| compound | symmetry | theory | result |
|---|---|---|---|
| LiScPaS4 | Imma | r2SCAN | calculated least direct gap 0.08 eV; calculated band gap with spin-orbit coupling 0.00 eV |
| Li2ZnGeO4 | Pc | r2SCAN | mean Bader basin volume (Li) 3.0 Å³; mean Bader basin volume (Zn) 10.6 Å³; mean Bader basin volume (Ge) 7.8 Å³; mean Bader basin volume (O) 15.4 Å³ |